First-principles data

EuCdBi2 in I4/mmm
functional: r2SCAN+rVV10
unsigned on-site spin magnetic moment (Eu, w/ SOC): 6.87 Bohr magnetons

Cd3SeS2 in Fdd2, (100) surface, ending in Cd3SeS2 over Cd3SeS2, from the bulk band edges
functional: HSE06
CBM depth below vacuum: 4.62 eV

Sr2CuAu3Sn4 in P-4m2
functional: r2SCAN
heat of formation: -0.53 eV/atom

PdAuSn4 in P4/mmm
functional: r2SCAN
reflectivity at 450 nm: 60 %
reflectivity at 550 nm: 71 %
reflectivity at 633 nm: 77 %
reflectivity at 650 nm: 77 %

La(H2PO2)3 in P-1
functional: r2SCAN
density-of-states mass of conduction electrons: 35 m0
effective density of states in the conduction band at 300 K: 5.3e+21 cm^-3
energy difference between the first and second conduction bands: 0.00 eV
hole eff. mass: 3.2 m0
hole DOS mass mdh: 3.2 m0
effective density of states in the valence band at 300 K: 1.4e+20 cm^-3

NbB3 in C2/c, neutral niobium monovacancy, Nb-rich regime
functional: r2SCAN
formation enthalpy: 2.24 eV

PaOSeCl in R3m
functional: r2SCAN+rVV10
average electron effective mass: 14.00 m0

BaAu2BiP in P2_1/m
functional: r2SCAN+rVV10
absorptive part ε2 of the interband dielectric function averaged from 800 to 2500 nm: 12

BaIr in P6_3/mmc
functional: r2SCAN
shear modulus: 21.2 GPa
Young's modulus (Y): 57.2 GPa
ν: 0.35
crystallographic density Dx: 9.03 g/cm³
B: 57.1 GPa
universal anisotropy index A^U: 4.0

Sc5WRu6 in Cmmm
functional: r2SCAN
per-atom electron population of the occupied Sc(3d) states: 1.8
Sc 3d-band center vs. EF (occupied states): -1.92 eV
per-atom electron population of the occupied W(5d) states: 4.7
W 5d-band center vs. EF (occupied states): -3.11 eV
per-atom electron population of the occupied Ru(4d) states: 7.5
Ru 4d-band center vs. EF (occupied states): -2.01 eV

YAgS2 in P-42_1m
functional: r2SCAN
Fröhlich coupling constant α for electrons: 1.15
polaron binding energy for electrons: 43 meV
polaron-renormalized electron effective mass: 0.60 m0
hole Fröhlich parameter αh: 1.36
polaronic binding energy of a hole: 51 meV
polaron mass for holes: 0.88 m0

HfV2Se4 in Imma
functional: PBEsol
magnetization M: 0.00 μ_B/atom

Pb3STe2 in Immm, biaxial ε∥ = +1.5%, (010) plane
functional: mTASK
directional harmonic mean hole mass ⟨1/mh*⟩⁻¹: 0.157 m0

Hf2NiAg3 in P4mm
functional: r2SCAN
density of electronic states at εF: 0.24 per eV per atom

Cs3UNp2Se6 in C2/m
functional: r2SCAN+rVV10
theoretical electronic band gap: 0.18 eV

Heusler HfCo2Sn in Fm-3m, Ni substituting for Co, 1 in 16
functional: PBEsol
substitution energy E_sub: -0.04 eV

(11-20) CdZnSeS surface in P3m1, CdZnSeS termination above CdZnSeS, from the bulk band edges
functional: r2SCAN
CBM depth below vacuum: 4.35 eV

In2MnZnF6 in Fm-3m, biaxial ε∥ = -1%, (110) plane
functional: r2SCAN
remark: without LO-TO splitting
highest phonon wavenumber at q = 0 (without LO–TO splitting): 479 cm^-1

MnAl2VTeSe4 in Pm
functional: r2SCAN
crystallographic density Dx: 4.60 g/cm³
formation energy ΔEcp relative to the most competing phases: 47 meV per atom
cohesive energy: 3.95 eV/atom

AcCrOsO6 in P312
functional: r2SCAN+U
bare plasma frequency ωpl: 0.23 eV
Fermi velocity vF (rms): 0.79 ×10⁵ m/s
figure of merit ρ0λ: 802 ×10⁻¹⁶ Ω m²
lowest free-carrier plasma energy: 0.21 eV
maximum plasma frequency: 0.26 eV
resistivity–mean free path product along the best axis: 626 ×10⁻¹⁶ Ω m²

HfMo2Mn in P4/nmm
functional: r2SCAN
mean atomic volume: 16.8 Å3/atom

CsSe4S5 in P-1
functional: HSE06
theoretical minimum direct band gap: 1.98 eV

Cd4ZnSe5 in I-4, biaxial ε∥ = -2.4%, (001) plane
functional: PBEsol
directional harmonic mean hole mass ⟨1/mh*⟩⁻¹: 0.143 m0
E_strained − E_unstrained: 5.325 meV per atom
mean in-plane normal stress in the tension-positive convention: -1.255 GPa

RuFeCoGa in F-43m
functional: PBEsol+DMFT
largest lasting magnetic moment of any d shell in the paramagnetic regime: 2.620 Bohr magnetons
maximum equal-time d-shell moment: 2.830 Bohr magnetons

Ba6NiCu in P-31c
functional: r2SCAN
magnetization M: 0.06 μ_B/atom

CaMg5Ga2 in Immm
functional: r2SCAN
unscreened plasma energy of the conduction electrons: 4.69 eV
minimum unscreened plasma energy over polarizations: 4.52 eV
lowest plasmon frequency: 11.66 eV
localized surface plasmon resonance quality factor −ε1/ε2 at 633 nm: 0.42
solar absorptivity of the opaque material: 35 %
visible light transmittance of a 10 nm film: 17 %

Ba3FeTa2O9 in P-3m1
functional: PBEsol
heat of formation: -2.85 eV/atom

NaICl2 in P6_3/mmc
functional: r2SCAN
theoretical minimum vertical band gap: 1.580 eV

ScZr3Ni2 in Pmc21
functional: r2SCAN
theoretical electronic band gap: 0.00 eV

Bi3O4 in P-1
functional: r2SCAN+rVV10
mean atomic volume: 17.6 Å3/atom

Ti2O(PO4)2 in P-1, vanadium incorporated on the titanium sublattice, site multiplicity 2, Wyckoff letter i, coordinates 0.14, 0.38, 0.31
functional: r2SCAN with HSE06 band edges
unpaired electron count at charge +1: 0.00
unpaired electron count at charge 0: 1
unpaired electron count at charge -1: 2

n = 2 Ruddlesden–Popper Ba3Hf2S7
functional: r2SCAN + SOC
remark: The undoped crystal's own electrons and holes change the coefficient by 10 μV/K or more up to 10¹⁸ per cm³ at 900 K, and the second set's often at heavier doping and lower temperature too. Those values hang on the gap, and on giving electrons and holes the same relaxation time. r2SCAN usually makes a gap too narrow. HSE06 gives these bands a gap of 1.49 eV
S_undoped(600 K) with DOS scattering: -874 μV/K
S_undoped(900 K) with DOS scattering: -602 μV/K